Calculated properties

LiN2HO6 [C2/c, monoclinic] / DFT (r2SCAN) / E_hull 56 meV per atom / cohesive energy Ec 3.74 eV per atom / crystal density 2.01 g/cm³
C3H12F3N [Pnma, orthorhombic] / r2SCAN+rVV10 / E_hull 80 meV per atom / cohesive energy Ec 3.79 eV per atom / crystal density 1.33 g/cm³
Mg3(SO4)2(OH)2 [P43212, tetragonal] / DFT (r2SCAN) / E_hull 0.0 meV per atom / cohesive energy Ec 4.67 eV per atom / crystal density 2.77 g/cm³
Rb5AuOBr2 [Cmcm] / r2SCAN+rVV10 / E_hull 67 meV per atom / cohesive energy Ec 2.79 eV per atom / crystal density 4.29 g/cm³ / ΔHf (incl. SOC) -1.245 eV per atom